YNiBi [P6$_{3}$/mmc, hexagonal] was studied in PET-OMat-S (machine-learned potential) (remark: without LO-TO splitting), where its highest zone-center phonon frequency equals 195 cm-1.
Within PET-OMat-S (machine-learned potential), Sc$_{2}$In$_{2}$Al$_{3}$As$_{7}$ [Cm, monoclinic] (remark: without LO-TO splitting) is found to have a highest zone-center phonon frequency of 245 cm-1.